| Formula | Symmetry | Functional | Remark | Result |
|---|---|---|---|---|
| Cs2O3(ClO4) | Imm2 | r2SCAN | the magnetic order is undecided | maximum magnetic moment on an individual atom 0.30 μB; μ0M 0.06 T; FM stabilisation energy against the most favourable competing order 0.0 meV per magnetic atom |
| CrRhPt2 | P3121 | r2SCAN | - | maximum magnetic moment on an individual atom 2.90 μB; μ0M 0.49 T; magnitude of the spin polarization at the Fermi level 39 %; FM stabilisation energy against the most favourable competing order 10 meV per magnetic atom |
| Rb4Ni3RhO8 | Amm2 | r2SCAN | the magnetic order is undecided | maximum magnetic moment on an individual atom 1.24 μB; μ0M 0.00 T; FM stabilisation energy against the most favourable competing order -1 meV per magnetic atom |
| Ti4Cd9Ga3 | P4/mmm | r2SCAN+rVV10 | the magnetic order is undecided | maximum magnetic moment on an individual atom 0.33 μB; μ0M 0.00 T; magnitude of the spin polarization at the Fermi level 0.0 %; FM stabilisation energy against the most favourable competing order -2 meV per magnetic atom |
| Ba3Ti2Os2O12 | Pn-3m | r2SCAN | - | maximum magnetic moment on an individual atom 1.13 μB; μ0M 0.00 T; magnitude of the spin polarization at the Fermi level 0.0 %; FM stabilisation energy against the most favourable competing order -167.5 meV per magnetic atom |
| spinel LiCrGeO4 | Imma | r2SCAN | - | maximum magnetic moment on an individual atom 2.41 μB; μ0M 0.00 T; FM stabilisation energy against the most favourable competing order -19 meV per magnetic atom |
| SrMnBr4 | P2/m | r2SCAN+U+rVV10 | - | maximum magnetic moment on an individual atom 4.59 μB; μ0M 0.00 T; FM stabilisation energy against the most favourable competing order -1 meV per magnetic atom |
| PuSc2B2 | P-6m2 | PBE | - | maximum magnetic moment on an individual atom 4.90 μB; μ0M 0.00 T; magnitude of the spin polarization at the Fermi level 0.0 %; FM stabilisation energy against the most favourable competing order -120 meV per magnetic atom |
| CeFeSi | P4/nmm | r2SCAN | - | maximum magnetic moment on an individual atom 1.48 μB; μ0M 0.00 T; magnitude of the spin polarization at the Fermi level 0.0 % |
| NiSeCl | Pmmn | r2SCAN+rVV10 | - | maximum magnetic moment on an individual atom 0.52 μB; μ0M 0.00 T; magnitude of the spin polarization at the Fermi level 0.0 %; FM stabilisation energy against the most favourable competing order -19 meV per magnetic atom |
| Li3NiMnO5 | P2/c | r2SCAN+U | - | maximum magnetic moment on an individual atom 2.60 μB; μ0M 0.00 T; FM stabilisation energy against the most favourable competing order -7 meV per magnetic atom |
| Li5Fe3O8 | Cmm2 | r2SCAN+U | the magnetic order is undecided | maximum magnetic moment on an individual atom 3.71 μB; μ0M 0.00 T; FM stabilisation energy against the most favourable competing order -178 meV per magnetic atom |